Calculated properties

We ran r2SCAN meta-GGA on Y2PdAl8 intermetallic (space group P4/mmm, tetragonal) and found that its position of the reflectivity dip is 690 nm and its dip reflectance is 53 %. We ran r²SCAN+rVV10 on cubic BaZrO3(110) on top of orthorhombic SiB3(010) and found that its shortest interfacial contact distance is 1.68 Å. We ran r2SCAN meta-GGA on ErHg intermetallic (space group Pm-3m, cubic) and found that its average partial charge on erbium by Bader partitioning is 1.57 e and its average partial charge on mercury by Bader partitioning is -1.57 e. We ran r2SCAN meta-GGA on kagome FeSn (space group P6/mmm) and found that its shear modulus is 53 GPa and its E is 134 GPa. We ran HSE06 hybrid DFT on S on O's site next to interstitial F in monoclinic HfO2 (space group P21/c) (remark: S_O–F_i can rearrange into a lower defect) and found that its spin magnetic moment in the +2 charge state is 1 μ_B, its spin magnetic moment in the +1 charge state is 0 μ_B and its spin magnetic moment in the -1 charge state is 0 μ_B. When Ba4Cu intermetallic (space group Cmce, orthorhombic) is calculated with optB86b-vdW, the exfoliation energy per unit area is 45.8 meV/Å^2. When Sr2Au3Sn (space group Pmm2) is calculated with r2SCAN meta-GGA, the unscreened Drude ħω_p is 4.25 eV, the lowest principal unscreened plasma frequency is 3.90 eV, the first (lowest) plasmon energy is 11.15 eV, the plasmonic FOM (−Re ε/Im ε) at 633 nm is 0.10 and the solar absorptance αs (opaque) is 42 %. We ran r²SCAN+rVV10 on Cu2BeGeTe4 (space group I-4, tetragonal) (calculated at 300 K) and found that its a-axis lattice thermal conductivity is 13 W/m·K, its κL,b is 13 W/m·K and its κ_lat (c axis) is 12 W/m·K. When Ba2RhNbO6 (space group Fm-3m) (at 300 K) is calculated with r2SCAN meta-GGA, the 100 × F_cubic/F_harmonic at classical thermal displacements is 14, the percent of heat-carrying phonon scattering due to four-phonon processes is 4 and the coherences' conductivity κC as a percentage of total lattice thermal conductivity is 3. We ran r2SCAN meta-GGA on Sr3Si8P14 (space group P21/c) and found that its VB1–VB2 splitting is 0.20 eV. We ran DFT (PBEsol) on ordered Ba0.5Sr0.5Al2S2Se2 (space group C222, orthorhombic) (external pressure of 4 GPa) and found that its cell volume per atom is 23.2 A^3/atom. We ran r²SCAN+rVV10 on the (2-1-12) surface of cesium molybdenum chloride CsMo3Cl7 (space group P-31c, trigonal) and found that its specific surface energy is 0.22 J/m2.